DFT results

[r2SCAN+rVV10] orthorhombic GdAlO3 (110) on an orthorhombic CsS (010) substrate, lattice match 2: work per unit area to separate the interface into two free surfaces = 0.979 J m⁻², shortest distance across the interface = 2.79 Å, potential step due to the interface dipole = 0.0241 eV